Task: estimate the r²SCAN+rVV10 result for Na2PaSe3 in No. 12.
Answer: closest Pa–Se contact distance 2.86 Å and closest Na–Se contact distance 2.93 Å

Q: What does r²SCAN+U give for CsSrPuCl6 in P-31c?
A: The energy above the convex hull is 27 meV per atom and the ρ is 3.16 g/cm³.

Q: What does r²SCAN and HSE06 give for Cu3GeO2(PO4)2 in No. 11?
A: The clamped-ion dielectric permittivity ε(∞) is 3.22, the vibrational part of the static dielectric constant is 4.56, the index of refraction (n) is 1.80, the birefringence Δn is 0.079, the normal-incidence reflectance below the band gap is 0.081 and the high-frequency polarizability α_∞ is 18.3 Å³ per formula unit.

Q: What does Hartree-Fock give for Ga3Al3P4Sb2 in No. 156?
A: The atomic volume is 24.1 Å³ per atom.

Q: What does r2SCAN meta-GGA give for CsTc2F11 in No. 72?
A: The calculated bandgap is 0.74 eV.

Task: estimate the r²SCANh result for stibiocolumbite (NbSbO4).
Answer: static dielectric constant 61.8

Task: estimate the r2SCAN meta-GGA result for CaLaMg2 in P4/mmm.
Answer: n(La 5d) per atom summed over filled states 3.0, DOS-weighted average of E − E_F over occupied La 5d states -1.06 eV, n(La 4f) per atom summed over filled states 0.1 and DOS-weighted average of E − E_F over occupied La 4f states -0.58 eV

Q: What does r2SCAN meta-GGA give for La4ZnGa2 in No. 166?
A: The perceptual lightness L* is 78, the a* coordinate in CIELAB color space is 4, the CIELAB yellow-blue coordinate b* is -6 and the C*_ab is 7.

Q: What does r²SCAN+rVV10 give for DyAl3C3 in No. 62?
A: The atomic volume is 12.4 Å³ per atom.

Task: estimate the r2SCAN meta-GGA result for CuZrS3 in No. 11.
Answer: electron effective mass for density of states calculations 4.0 m_0, conduction band effective density of states N_c at 300 K 2e+20 cm^-3, energy offset of the next same-spin conduction band 0.02 eV, hole effective mass m_h* 0.80 m_0, effective hole mass for density of states calculations 2.3 m_0 and effective density of states in the valence band at 300 K 8.9e+19 cm^-3

Task: estimate the DFT-LDA result for MoW6Al in R-3m.
Answer: atomic volume 15.3 Å³ per atom

Q: What does r2SCAN meta-GGA give for BaRh2Ga5 in No. 71?
A: The unscreened free-carrier plasma energy ħω_p is 4.58 eV, the lowest unscreened intraband plasma energy over electric-field directions is 3.88 eV, the energy of the lowest plasmon mode is 12.70 eV, the plasmonic quality factor −ε_1/ε_2 at 633 nm is 0.40, the solar absorptivity of the opaque material is 39 % and the T_lum (film thickness 10 nm) is 30 %.

Task: estimate the r²SCAN+D4 result for Na4Be4AsP3 in No. 107 (at 9 GPa).
Answer: lowest optical phonon frequency at Γ (imaginary shown as negative) 153.8 cm-1, mean high-frequency relative permittivity 6.835 and long-wavelength refractive index n_∞ averaged over polarisation directions 2.614

Q: What does PBEsol+DMFT at 600 K with a fixed double counting give for La2BiCoTiN3 in No. 129 (double counting: fixed, bands: pbesol, kelvin: 600)?
A: The DMFT magnetic-ion character of the band-edge states (lesser of the two edge values, 0 if there is no gap or a broad band defines it) is 0.00 %.

Q: What does DFT (PBEsol) give for Y2RhAuAl4 in No. 38?
A: The atomic volume is 18.8 Å³ per atom.

Q: What does SevenNet-0 (machine-learned potential) give for SrSnCl6 in Fm-3m?
A: The ΔH_f is -1.54 eV per atom.